Calculated properties

r²SCAN run on Mg2Sn [P-62m], (11-22) surface finished: surface energy = 0.63 J/m2
HSE06 + spin-orbit coupling run on YScN2 [R-3m], mobile holes (h⁺) finished: Seebeck coefficient at 600 K (doping 1e+18 per cm³) = 591 μV/K, Seebeck coefficient at 600 K (doping 1e+19 per cm³) = 395 μV/K, Seebeck coefficient at 600 K (doping 1e+20 per cm³) = 211 μV/K, Seebeck coefficient at 600 K (doping 1e+21 per cm³) = 72 μV/K